DFT results

With DFT-r2SCAN, we obtain for La3ONSe2 in C2/m, monoclinic (temperature: 600 K) a cutoff frequency for 50% of the phonon heat transport in 100 nm grains of 58 cm⁻¹ and a cutoff frequency for 90% of the phonon heat transport in 100 nm grains of 179 cm⁻¹.
With DFT-r2SCAN, we obtain for BaAgIn6 in P4/mmm, tetragonal an elastic shear modulus of 19.7 GPa, a tensile modulus of 51.6 GPa, a lateral contraction ratio ν of 0.31, a mass density of 6.98 g/cm3, a K of 45.1 GPa and a universal anisotropic index of 0.12.
With DFT-r2SCAN, we obtain for CaAgRuF6 in P42nm (remark: has imaginary modes) a maximum imaginary frequency in the phonon spectrum (given as negative) of -199 cm⁻¹, a phonon cut-off frequency ν_max of 553 cm⁻¹ and a highest longitudinal-optic mode frequency at the Brillouin zone centre of 553 cm⁻¹.
Calculations on Cr2(CN2)3 in R-3c with DFT-r2SCAN yield a Cr 3d electron count per atom (filled states) of 4.3, a barycentre of the filled part of the Cr 3d band referenced to the valence band edge E_v of -2.43 eV, a C 2p electron count per atom (filled states) of 1.9, a barycentre of the filled part of the C 2p band referenced to the valence band edge E_v of -5.72 eV, a N 2p electron count per atom (filled states) of 3.9 and a barycentre of the filled part of the N 2p band referenced to the valence band edge E_v of -4.62 eV.
With DD-RSH-CAM with spin-orbit coupling, we obtain for ilmenite lithium niobate a theoretical E_gap of 6.8 eV. In experiments on LiNbO3 (trigonal, R3c), the band gap is 4.0 eV.
Calculations on Hf3ZrP4 in P3m1, trigonal with vdW-DF-cx yield an electronic DOS in a window of about ±0.4 eV centered on the Fermi energy of 0.276 states/eV per atom.
Calculations on ScVO4 (110) covered by cubic NbN (100) with r2SCAN+rVV10 with HSE06 band edges (remark: this method failed a lab check: a barrier's change between two metals on one substrate) yield a Schottky barrier to the conduction band of 0.368 eV and a Schottky barrier to the valence band of 3.77 eV.
With DFT-r2SCAN, we obtain for CaHgP2O7 in P-1, triclinic a minimum P–O interatomic distance of 1.51 Å, a minimum Hg–O interatomic distance of 2.30 Å and a minimum Ca–O interatomic distance of 2.36 Å.
With DFT-r2SCAN, we obtain for Sr2SnO2Se2 in C2/m, monoclinic (temperature: 300 K) a cutoff frequency for 50% of the phonon heat transport in 100 nm grains of 72 cm⁻¹ and a cutoff frequency for 90% of the phonon heat transport in 100 nm grains of 361 cm⁻¹.
Calculations on Ta2W2MoN5 in P3m1, trigonal (uniaxially strained by +2.4% along [0001]) with PET-OMat-S (machine-learned potential) yield a strain energy of 7.877 meV atom⁻¹ and a uniaxial normal stress (compression negative) of 9.589 GPa.
Calculations on KCeP4O12 in P21, monoclinic with r2SCAN+U yield an absolute difference between majority- and minority-spin VBM energies of 2.77 eV and an energy of the other spin channel's band edge above the conduction band minimum of 0.85 eV.
Calculations on Ti3Rh5 in P4/mmm, tetragonal with DFT (LDA) (remark: doubtful: it includes the strain energy of another functional's geometry) yield a ΔH_f of -0.6 eV per atom.
With DFT-r2SCAN, we obtain for Hf3TiRh2 in P4mm, tetragonal a Fermi-level DOS projected onto Hf 5d orbitals (per eV per Hf atom) of 0.49, a Fermi-level DOS projected onto Ti 3d orbitals (per eV per Ti atom) of 0.67 and a Fermi-level DOS projected onto Rh 4d orbitals (per eV per Rh atom) of 0.55.
Calculations on Sn2SeSO10 in C2, monoclinic (4.5 GPa) with HSE06+BSE yield a binding energy E_b of the lowest-energy direct exciton of 0.890 eV and a real part of the complex refractive index at 589 nm with excitonic effects of 1.827.
With DFT-r2SCAN, we obtain for Sc3Zn11 in Immm, orthorhombic a theoretical E_gap of 0.0 eV.
Calculations on zinc-blende gallium nitride in F-43m, cubic with HSE06+D3 yield a net magnetization of 0.0 Bohr magnetons per atom.